[DFT-r2SCAN] Co2Ni7 [P-31m]: distance between nearest nickel atoms = 2.45 Å, distance between nearest cobalt atoms = 2.46 Å, dNN(Co–Ni) = 2.46 Å
[r2SCAN+rVV10] La4InBiN [Cmcm]: dNN(La–N) = 2.38 Å, dNN(La–In) = 3.21 Å, dNN(La–Bi) = 3.46 Å
[DFT-r2SCAN] PbPuO5 [C2/c]: dNN(Pu–O) = 1.83 Å, dNN(Pb–O) = 2.37 Å
[DFT-r2SCAN] CrRh6Zn [P4/mmm]: dNN(Cr–Rh) = 2.66 Å, distance between nearest rhodium atoms = 2.66 Å, dNN(Rh–Zn) = 2.68 Å
[DFT-r2SCAN] Co3Ni12Pt [P4/mmm]: dNN(Co–Ni) = 2.44 Å, distance between nearest nickel atoms = 2.44 Å, dNN(Ni–Pt) = 2.52 Å
[r2SCAN+rVV10] Ba2InP2 [Cmc21]: dNN(In–P) = 2.57 Å, dNN(Ba–P) = 3.22 Å
[DFT-r2SCAN] CrRh3As4 [Pm]: dNN(Rh–As) = 2.41 Å, dNN(Cr–As) = 2.44 Å
[r2SCAN+rVV10] Rb2CeYS4 [P2/m]: dNN(Y–S) = 2.77 Å, dNN(Ce–S) = 2.86 Å, dNN(Rb–S) = 3.29 Å
[DFT-r2SCAN] Pa2MgIr2 [P4/mbm]: dNN(Pa–Ir) = 2.76 Å, dNN(Mg–Ir) = 2.96 Å
[r2SCAN+rVV10] Ba2AuBi [P4/mmm]: dNN(Ba–Au) = 3.59 Å, dNN(Ba–Bi) = 3.59 Å
[DFT-r2SCAN] VPt7Ge2 [I4/mmm]: dNN(Pt–Ge) = 2.53 Å, distance between nearest platinum atoms = 2.77 Å, dNN(V–Pt) = 2.77 Å
[DFT-r2SCAN] Cu12Ga3Si [P4/mmm]: distance between nearest copper atoms = 2.52 Å, dNN(Cu–Si) = 2.52 Å, dNN(Cu–Ga) = 2.57 Å
[DFT-r2SCAN] PbTiF6 [R-3m]: dNN(Ti–F) = 1.87 Å, dNN(Pb–F) = 2.68 Å
[DFT-r2SCAN] PdPt2Zn4 [I4/mmm]: dNN(Pd–Zn) = 2.60 Å, dNN(Pt–Zn) = 2.60 Å
[DFT-r2SCAN] CaSbAsO6 [P-31c]: dNN(As–O) = 1.85 Å, dNN(Sb–O) = 1.99 Å, dNN(Ca–O) = 2.39 Å
[r2SCAN+rVV10] TlTaOBr2Cl2 [C2]: dNN(Ta–O) = 1.84 Å, dNN(Ta–Cl) = 2.39 Å, dNN(Ta–Br) = 2.54 Å, dNN(Tl–Cl) = 3.27 Å